Simulation summary

SCAN+rVV10 gives Zr2Te4SeS (Pm) (remark: doubtful: the cells may differ in a second way, such as a distortion that only some of them made, so their differences needn't come from the stated change) a unit cell volume (8 atoms) of 215.0 Å³.